* Ga$_2$Si$_4$O$_{11}$ (P1), spin-paired calculation: r²SCAN+U D$_{calc}$ 3.10 g/cm3
* Ba$_3$ZnP$_2$O (P4/mmm): HSE06 calculated E$_g$^dir 1.240 eV, directional harmonic mean hole mass ⟨1/m$_h$*⟩⁻¹ 0.376 m_0